Calculated properties

compound  symmetry  theory  Fermi surface complexity factor at a hole concentration of 10²¹ cm⁻³ and 600 K
HgP2  P6_3/mmc  Boltzmann transport at a constant relaxation time (r2SCAN's bands fitted to HSE06's, with spin-orbit coupling)  14.1